MoTlHCl6 (P1); r2SCAN+U+rVV10; net magnetic moment: 0.00 μB/atom
ZrY2O3 (I4/mmm); r2SCAN meta-GGA; lowest optical phonon at the zone centre (negative if imaginary): 112.5 cm⁻¹
ordered MgS0.2Se0.8 (Immm); MACE-MPA-0 (machine-learned potential) (remark: without LO-TO splitting); highest zone-center phonon frequency: 319 cm-1
amorphous Ge0.26Te0.35S0.39; r2SCAN+rVV10 (remark: a learned potential made the glass); density: 4.047 g/cm³; Young's modulus: 18.4 GPa; mean coordination: 2.55; mean bond length: 2.416 Å; formation energy: -0.140 eV/atom
Pt3GeBi5 (P31m); optB86b-vdW; formation energy: -0.22 eV/atom
Pm-3m YPt3(110) on Pnma ThS2(011); r2SCAN+rVV10 with HSE06 band edges (remark: this method failed a lab check: a barrier's change between two metals on one substrate); electron barrier: 0.19 eV; hole barrier: 1.46 eV
Al4RuCaSi2 (P4/mmm); r2SCAN meta-GGA (remark: metallic, and in good metals electrons carry most of the heat); bulk over shear modulus: 1.72; longitudinal sound speed: 6.97 km/s; transverse sound speed: 3.99 km/s; mean sound speed: 4.43 km/s; Debye temperature: 505 K; minimum lattice thermal conductivity: 1.2 W/(m K)
La2AgGa3Al4 (P-4m2); r2SCAN meta-GGA; states at the Fermi level per eV per atom of its element (La 5d): 0.36; states at the Fermi level per eV per atom of its element (La 4f): 0.082; states at the Fermi level per eV per atom of its element (Ag 4d): 0.027; states at the Fermi level per eV per atom of its element (Ga 4s): 0.031; states at the Fermi level per eV per atom of its element (Ga 4p): 0.17; states at the Fermi level per eV per atom of its element (Al 3p): 0.12